DFT results

crystal  symmetry  method  result
Sc2Se3  Pnma  PET-MAD-S 1.6 (machine-learned potential)  volume of the unit cell 424.5 Å³; number of atoms in the cell 20
C38H52N2Se2  P-1, No. 2  rVV10  volume of the unit cell (94 atoms) 807.0 Å³; volume per atom 8.585 Å³
Co2YLaSi4  Amm2, No. 38  DFT-r2SCAN  volume of the unit cell 272.2 Å³; number of formula units Z 2
Ag2Mg3La  P6/mmm, No. 191  DFT-r2SCAN  volume of the unit cell 138.9 Å³; number of atoms in the cell 6
Ag3Hf  P4/mmm, No. 123  r²SCAN+D4  volume of the unit cell (Z = 1) 72.40 Å³; volume per atom 18.10 Å³
PuFrO4  P4/mmm, No. 123  r²SCAN+U  volume of the unit cell (6 atoms) 113.8 Å³
Sc3Pb  P63/mmc  DFT-HSE06  volume of the unit cell (8 atoms) 189.2 Å³
CeSnO4  P4/mmm  HISS  volume of the unit cell (6 atoms) 71.03 Å³; volume per atom 11.84 Å³
RuCoVMg  F-43m, No. 216  DFT-r2SCAN  volume of the unit cell 207.4 Å³; number of atoms in the cell 16
GaW2C  P63/mmc, No. 194  DFT-PBEsol  volume of the unit cell 104.6 Å³; number of atoms in the cell 8
VW2SiGe5  Cm  DFT-r2SCAN  volume of the unit cell (18 atoms) 262.2 Å³
Pu3Fr2S6  C2/m, No. 12  r²SCAN+rVV10  volume of the unit cell (22 atoms) 720.9 Å³